DFT results

W4Ir5Ga (P4/mmm)
functional: DFT (r2SCAN)
average QTAIM atomic volume of W: 13.1 Å^3
average QTAIM atomic volume of Ir: 16.9 Å^3
average QTAIM atomic volume of Ga: 10.2 Å^3

Mo2B/In2AsP(001) Schottky junction
functional: r²SCAN with HSE06 band edges
remark: this method failed its lab check
ΦBn: 0.13 eV
ΦBp: 0.62 eV

4H-SiC, complex formed by Si-site Sc and Si-site Be (Sc_Si–Be_Si)
functional: DFT (r2SCAN)
remark: Be_Si–Sc_Si can rearrange into a lower defect
pair binding energy (positive = bound) for (Be_Si-Sc_Si)^{0} formed from Be_Si^{0} + Sc_Si^{0}: 0.60 eV
pair binding energy (positive = bound) for (Be_Si-Sc_Si)^{1-} formed from Be_Si^{1-} + Sc_Si^{0}: 0.64 eV
pair binding energy (positive = bound) for (Be_Si-Sc_Si)^{2-} formed from Be_Si^{1-} + Sc_Si^{1-}: 0.10 eV
pair binding energy (positive = bound) for (Be_Si-Sc_Si)^{3-} formed from Be_Si^{2-} + Sc_Si^{1-}: -0.81 eV

Bi2Se2S (Pnma)
functional: G0W0 with spin-orbit coupling
calculated band gap: 0.99 eV

Hf6Co5 (Immm)
functional: DFT (r2SCAN)
ρλ figure of merit along the worst transport axis: 27.1 ×10⁻¹⁶ Ω m²
spin polarization P of the electric current: 21 %

C12H14O2S (P2_1)
functional: r²SCAN+rVV10 shifted to the HSE06 gap
n∞: 1.77
high-frequency relative permittivity: 3.15
real part of the complex refractive index at 589 nm: 1.82
Δn (long-wavelength limit): 0.172
Δn(589 nm): 0.197
reciprocal dispersive power: 23

LaScS2 (R3m)
functional: DFT (r2SCAN)
Re εr at 633 nm wavelength: -3.3
dielectric loss factor ε″ at 633 nm wavelength: 3.9

ZnBe2S3(132) slab (Fdd2), outermost layer ZnBe2S3, subsurface ZnBe2S3, from the bulk band edges
functional: hybrid DFT (HSE06)
VBM depth below vacuum: 6.95 eV